formula  symmetry  system  lab value  theory  remark  magnetic moment [μB per atom]
Al4Co8NbTi3  Pm-3m  -  -  DFT-PBEsol  -  0.31
CaIrO3-type F3NaNi  -  -  F3NaNi (phase not stated): saturation moment per atom 0.0118 μB (in a saturating field, 77 K, weak ferromagnetic moment of canted antiferromagnet)  DFT-r2SCAN  -  0.00
Ba5In2Sb6  Pbam  -  -  r²SCAN+rVV10  -  0.00
GaMn5S8  F-43m  -  -  DFT-r2SCAN  -  0.86
Ba6Co2N6O  R-3  -  -  DFT-r2SCAN  -  0.40
MnRbSe2  I-4m2  (100) face, t_film = 5.9 Å  -  vdW-DF-cx  doubtful: the smearing may have much effect on the result  0.99
BaFe4O12Sb2  I4/m  -  -  r²SCAN+U  -  0.00
Ba2FeO6Pb  Fm-3m  at a pressure of 3 GPa  -  PBEsol+U  not the ground state  0.40